First-principles data

- trigonal Cu1 H9 Li3 Pd2 (No. 164), temperature: 10: self-consistent phonons (a learned potential corrected by r²SCAN, on DFT's structure as the potential relaxed it when warm) vibrational entropy at 10 K by SCPH in a potential corrected to r2SCAN 0 J/(mol K), temperature from which it is stable by SCPH in a potential corrected to r2SCAN 0.0 K